crystal	space group	system	functional	DFT-PBEsol per-axis ⟨u²⟩^(1/2) of Ni at T = 298 K [angstrom]
SmNiTl	P6̄2m, No. 189	element: Ni	PBEsol, harmonic	0.102